Simulation summary

Zn4Re2Te5O26 (space group P-3)
functional: HSE06
calculated band gap: 2.6 eV

Sr3Ru4Ga4 (space group I-43m)
functional: r2SCAN
mean Bader charge (Sr): 1.34 e
mean Bader charge (Ru): -0.75 e
mean Bader charge (Ga): -0.26 e

F-43m GaP(110) on R-3m RbDyO2(10-14)
functional: r2SCAN+rVV10 with HSE06 band edges
remark: 4f levels left out
valence offset (film less substrate): 2.23 eV
conduction offset (film less substrate): -0.591 eV

Cu2ZnO4 (space group P-1)
functional: r2SCAN shifted to the HSE06 gap
calculated onset above band gap: 0.25 eV
onset of direct absorption at 10 per μm: 2.41 eV
direct absorption at 589 nm: 2.8 per μm
efficiency of an ideal solar cell 0.5 μm thick by direct absorption: 19.3 %